DFT results

Task: estimate the DFT-PBEsol result for lanthanum fluoride sulfide (LaSF) (P-6m2).
Answer: S at 298.15 K 88.41 J/(mol K)

Q: What does PET-OMAD-S (machine-learned potential) give for BaPdP (P63/mmc)?
A: The S at 298.15 K is 122.34 J/(mol K).